compound; symmetry; case; functional; remark; result
Ba3W2O9; R-3c; O self-interstitial; HSE06 hybrid DFT; -; "(2+/+) thermodynamic transition level above the valence band edge 0.56 eV; (2+/+) thermodynamic transition level below the conduction band edge 4.45 eV; (+/0) thermodynamic transition level above the valence band edge 1.29 eV; (+/0) thermodynamic transition level below the conduction band edge 3.72 eV; (0/2−) thermodynamic transition level above the valence band edge 3.14 eV; (0/2−) thermodynamic transition level below the conduction band edge 1.87 eV"
LaHPo; P-6m2; Po vacancy; DD-RSH-CAM; further charges may be stable; "(2+/+) thermodynamic transition level above the valence band edge 1.00 eV; (2+/+) thermodynamic transition level below the conduction band edge 1.31 eV; (+/0) thermodynamic transition level above the valence band edge 1.72 eV; (+/0) thermodynamic transition level below the conduction band edge 0.59 eV"
orthorhombic dicalcium silicide; -; Si-site P; HSE06 hybrid DFT; further charges may be stable; "(+/0) thermodynamic transition level above the valence band edge 0.71 eV; (+/0) thermodynamic transition level below the conduction band edge 0.00 eV"
CaAl2O4; P21/m; Cl on O's site, site 2e at 0.04 0.25 0.7; HSE06 hybrid DFT; further charges may be stable; "(+/0) thermodynamic transition level above the valence band edge 6.09 eV; (+/0) thermodynamic transition level below the conduction band edge 0.79 eV"
Ca6Sb2AsP; P21/c; Sb-on-As antisite; r2SCAN+rVV10 with HSE06 band edges; -; "(+/0) thermodynamic transition level above the valence band edge 0.13 eV; (+/0) thermodynamic transition level below the conduction band edge 1.57 eV"
In7AlP8; F-43m; P-on-Al antisite; DD-RSH-CAM; -; "(2+/+) thermodynamic transition level above the valence band edge 0.88 eV; (2+/+) thermodynamic transition level below the conduction band edge 0.87 eV; (+/0) thermodynamic transition level above the valence band edge 1.08 eV; (+/0) thermodynamic transition level below the conduction band edge 0.66 eV"
barium disilicate; C2/c; O-site Cl, 8f site at (0.23, 0.01, 0.91); DD-RSH-CAM; -; "(+/−) thermodynamic transition level above the valence band edge 6.59 eV; (+/−) thermodynamic transition level below the conduction band edge 2.54 eV"
AgIn(SO4)2; C2/m; In vacancy; r2SCAN with HSE06 band edges; further charges may be stable; "(2−/3−) thermodynamic transition level above the valence band edge 2.52 eV; (2−/3−) thermodynamic transition level below the conduction band edge 1.79 eV"
zinc selenite; Pnma; Zn-site Co; HSE06 hybrid DFT; -; "(+/0) thermodynamic transition level above the valence band edge 0.57 eV; (+/0) thermodynamic transition level below the conduction band edge 4.61 eV; (0/−) thermodynamic transition level above the valence band edge 4.30 eV; (0/−) thermodynamic transition level below the conduction band edge 0.87 eV"
Ba2LaTaO6; C2/m; Ba-site K; HSE06 hybrid DFT; -; "(+/−) thermodynamic transition level above the valence band edge 0.93 eV; (+/−) thermodynamic transition level below the conduction band edge 4.17 eV"
SrCuSeF; P4/nmm; Se-on-F antisite; HSE06 hybrid DFT; -; "(0/−) thermodynamic transition level above the valence band edge 0.11 eV; (0/−) thermodynamic transition level below the conduction band edge 2.38 eV"
magnesium oxide; Fm-3m; Na-Na pair (Na_Mg–Na_Mg); PBE0; -; "(0/−) thermodynamic transition level above the valence band edge 0.92 eV; (−/2−) thermodynamic transition level above the valence band edge 1.37 eV"